{"compound": "tetragonal MgRh2Ga intermetallic", "space_group": "P4/mmm, no. 123", "method": "DFT-r2SCAN", "interband ε2 (3 eV)": 12, "interband ε2 (5 eV)": 4.9}
{"compound": "La2Cu2Zn", "space_group": "C2/c", "method": "DFT-r2SCAN", "interband ε2 (3 eV)": 7.1, "interband ε2 (5 eV)": 6.1}
{"compound": "Y2Al2Sn", "space_group": "P4/mbm", "method": "DFT-r2SCAN", "interband ε2 (0.5 eV)": 52, "interband ε2 (0.75 eV)": 47, "interband ε2 (1 eV)": 52, "interband ε2 (1.25 eV)": 41, "interband ε2 (1.5 eV)": 25, "interband ε2 (2 eV)": 23}
{"compound": "orthorhombic LaYPdCu intermetallic", "space_group": "Amm2, no. 38", "method": "DFT-r2SCAN", "interband ε2 (0.5 eV)": 73, "interband ε2 (0.75 eV)": 57, "interband ε2 (1 eV)": 33, "interband ε2 (1.25 eV)": 22, "interband ε2 (1.5 eV)": 16, "interband ε2 (2 eV)": 14}
{"compound": "hexagonal MgNi2Sn intermetallic", "space_group": "P6_3/mmc, no. 194", "method": "DFT-r2SCAN", "interband ε2 (3 eV)": 15, "interband ε2 (5 eV)": 10}
{"compound": "Pd4Au3Zn2", "space_group": "C2/m", "method": "DFT-r2SCAN", "interband ε2 (0.5 eV)": 53, "interband ε2 (0.75 eV)": 29, "interband ε2 (1 eV)": 24, "interband ε2 (1.25 eV)": 20, "interband ε2 (1.5 eV)": 20, "interband ε2 (2 eV)": 16}
{"compound": "orthorhombic Mn5Fe3 intermetallic", "space_group": "Cmmm, no. 65", "method": "DFT-r2SCAN", "interband ε2 (3 eV)": 21, "interband ε2 (5 eV)": 7.0}
{"compound": "orthorhombic strontium monosilicide", "space_group": "Pnma, no. 62", "method": "DFT-r2SCAN", "interband ε2 (0.5 eV)": 6.4, "interband ε2 (0.75 eV)": 10, "interband ε2 (1 eV)": 13, "interband ε2 (1.25 eV)": 8.5, "interband ε2 (1.5 eV)": 5.2, "interband ε2 (2 eV)": 15}
{"compound": "orthorhombic Mg5TiPd6 intermetallic", "space_group": "Cmmm, no. 65", "method": "DFT-r2SCAN", "interband ε2 (3 eV)": 9.4, "interband ε2 (5 eV)": 4.9}
{"compound": "BaFeF6", "space_group": "R-3m", "method": "r2SCAN+U", "interband ε2 (0.5 eV)": 0.09, "interband ε2 (0.75 eV)": 0.00, "interband ε2 (1 eV)": 0.00, "interband ε2 (1.25 eV)": 0.00, "interband ε2 (1.5 eV)": 0.11, "interband ε2 (2 eV)": 0.93}
{"compound": "tetragonal NbNi9As2 (niobium nickel arsenide)", "space_group": "P4/mmm, no. 123", "method": "DFT-r2SCAN", "interband ε2 (3 eV)": 17, "interband ε2 (5 eV)": 9.6}
{"compound": "tetragonal Ta4NbIr5 intermetallic", "space_group": "P4/mmm, no. 123", "method": "DFT-r2SCAN", "interband ε2 (3 eV)": 26, "interband ε2 (5 eV)": 14}